Simulation summary

| compound | symmetry | functional | remark | total spin moment [μB per formula unit] |
|---|---|---|---|---|
| MgInF$_3$ | Pm$\bar{3}$m, #221 | r²SCAN | - | 0.00 |
| Gd$_3$RbTl$_2$S$_6$ | C2/m, #12 | B1WC | another spin order may be lower | 21.0 |
| FeCo4Pt6Ni | Pmm2 | vdW-DF2 | another spin order may be lower | 12.25 |
| orthorhombic EuScO$_3$ | - | r²SCAN | - | 6.0 |
| Na$_2$CdSiS$_4$ | Pmn2$_1$, #31 | HSE | - | 0.00 |
| Fe$_3$CoPd$_2$ | C2/m, #12 | rVV10 | another spin order may be lower | 10.29 |
| Ag$_2$HgGeTe$_4$ | I$\bar{4}$, #82 | r²SCAN+rVV10 | - | 0.00 |
| SiB$_2$O$_5$ | P1, #1 | r²SCAN+rVV10 | - | 0.00 |
| Eu2SiO4 | P21/c | r²SCAN | - | 14.0 |
| TlAgF$_6$ | C2, #5 | r²SCAN | - | 0.00 |
| vacancy-ordered double perovskite Cs2PtCl6 | Fm-3m | r²SCAN | - | 0.00 |
| Mn$_2$Co$_3$Sn | Cmmm, #65 | optPBE-vdW | another spin order may be lower | 9.01 |